Calculated properties

Zn₃TeSe₂ (Cc, monoclinic) / r²SCAN+rVV10 and r²SCAN / strongest Raman line 178 cm-1 / strongest Raman line percent of area 25 / strongest Raman line efficiency 78 ×10⁻⁹ per cm per sr / total Raman efficiency 310 ×10⁻⁹ per cm per sr / mean electronic permittivity 6.94
SiS₂ (silicon disulfide) (P2₁/c, monoclinic) / r²SCAN+rVV10 and r²SCAN / strongest Raman line 407 cm-1 / strongest Raman line percent of area 38 / strongest Raman line efficiency 620 ×10⁻⁹ per cm per sr / total Raman efficiency 1600 ×10⁻⁹ per cm per sr / mean electronic permittivity 4.36
bulk Janus 2H-molybdenum sulfide selenide / r²SCAN+rVV10 and r²SCAN / strongest Raman line 297 cm-1 / strongest Raman line percent of area 64 / strongest Raman line efficiency 3500 ×10⁻⁹ per cm per sr / total Raman efficiency 5400 ×10⁻⁹ per cm per sr / mean electronic permittivity 12.44
Li₂CaHfF₈ (I-4, tetragonal) / r²SCAN / strongest Raman line 532 cm-1 / strongest Raman line percent of area 40 / strongest Raman line efficiency 13 ×10⁻⁹ per cm per sr / total Raman efficiency 34 ×10⁻⁹ per cm per sr / mean electronic permittivity 2.24
β-NaCaAlF₆ / r²SCAN / strongest Raman line 551 cm-1 / strongest Raman line percent of area 40 / strongest Raman line efficiency 5.0 ×10⁻⁹ per cm per sr / total Raman efficiency 13 ×10⁻⁹ per cm per sr / mean electronic permittivity 1.91
Ba2YScO5 (Cmc21) / r²SCAN / strongest Raman line 55 cm-1 / strongest Raman line percent of area 15 / strongest Raman line efficiency 39 ×10⁻⁹ per cm per sr / total Raman efficiency 260 ×10⁻⁹ per cm per sr / mean electronic permittivity 3.95